Within r2SCAN+rVV10, Cs2PdPt2S4 (Cmcm) is found to have a total spin moment of 0.00 μB/formula unit. ScInHfS5 (P-1) was studied in r2SCAN+rVV10, where its net magnetic moment equals 0.00 μB per formula unit. Co2Mn3S8 (C2/m) was studied in r²SCAN, where its magnetic moment per formula unit equals 0.00 μB. Pb3SnO5 (Pmc21, orthorhombic) was studied in r²SCAN, where its magnetic moment equals 0.00 μB per formula unit. CoAl (R-3m) was studied in GGA-PBEsol (remark: another spin order may be lower), where its total magnetic moment equals 0.64 μB per formula unit. NaV2O4 (C2/m, monoclinic) was studied in r2SCAN+U (remark: the magnetic order is undecided), where its total spin moment equals 3.00 μB/formula unit. PtIrTe3 (R-3m) was studied in r2SCAN+D4, where its net moment equals 0.00 μB/formula unit. HfNbO4 (I-4m2, tetragonal) was studied in r²SCAN (remark: the magnetic order is undecided), where its magnetic moment equals 0.00 μB per formula unit. Sr4Ag6HgCd(AsO4)6 (P1, triclinic) was studied in r2SCANh, where its total magnetic moment per formula unit equals 0.00 μB. Within r2SCAN+rVV10, FrOsCl6 (C2/c) is found to have a net moment per formula unit of 0.00 μB. BaIr2Sb2 (P3221, trigonal) was studied in r²SCAN, where its total spin moment per formula unit equals 0.00 μB. Within r²SCAN, samarium orthotantalate (C2/c, monoclinic) (remark: 4f moments left out) is found to have a total spin moment per formula unit of 0.00 μB. Within GGA-PBEsol, K2AgCoF6 (Fm-3m, cubic) (remark: other calculations of this phase find no net moment) is found to have a total magnetization per formula unit of 3.20 μB. Within r²SCAN, NdPtSb (P63mc, hexagonal) (remark: 4f moments left out) is found to have a net moment per formula unit of 0.00 μB. ZrVSi (P-62m, hexagonal) was studied in r²SCAN (remark: another spin order may be lower), where its magnetic moment equals 1.57 μB per formula unit. Within r2SCAN+U, orthorhombic LaFeO3 (Pnma) is found to have a total magnetic moment per formula unit of 0.00 μB. BaYO(BO3) (P3121, trigonal) was studied in r²SCAN, where its total spin moment equals 0.00 μB/formula unit. Within GGA-PBEsol, Na4NpO5 (I4/m, tetragonal) (remark: other calculations of this phase find no net moment) is found to have a total magnetization per formula unit of 1.0 μB. SmAuBi2 (P4/nmm, tetragonal) was studied in r2SCAN+rVV10 (remark: 4f moments left out), where its total magnetic moment equals 0.00 μB per formula unit. Within r2SCANh, MgNiO2 (R-3m, rhombohedral) is found to have a net magnetic moment of 0.00 μB per formula unit. MnFe5Se6 (P-3m1, trigonal) was studied in HSEsol (remark: another spin order may be lower), where its total spin moment per formula unit equals 5.00 μB. Lu5Pt3 (P63/mcm, hexagonal) was studied in r²SCAN, where its total magnetic moment equals 0.00 μB/formula unit. Within r2SCAN+D4, Tilden's reagent (Pnma, orthorhombic) is found to have a total spin moment of 0.00 μB per formula unit. Cu2CdSiSe2S2 (C2) was studied in r²SCAN, where its total spin moment equals 0.00 μB/formula unit.